When K2NaRhF6 (space group Fm-3m, no. 225) is calculated with DFT-PBEsol (remark: without LO-TO splitting), the highest optical phonon frequency at Γ is 565 1/cm. We ran DFT-r2SCAN on K2CuF5 (space group Pnma, no. 62) and found that its crystallographic density D_x is 3.44 g cm⁻³, its decomposition energy (negative if stable) is -39 meV per atom and its cohesive energy of the solid is 3.71 eV/atom. We ran PET-OMat-S (machine-learned potential) on beta-CuGaO2 ((100)-plane biaxial strain: -1.5%, cell clamped out of plane) and found that its lowest ω_opt(Γ) (< 0 if imaginary) is 53.57 1/cm. We ran DFT-r2SCAN on Ac2PbSb (space group R-3m) and found that its magnetic moment is 0.00 Bohr magnetons per atom.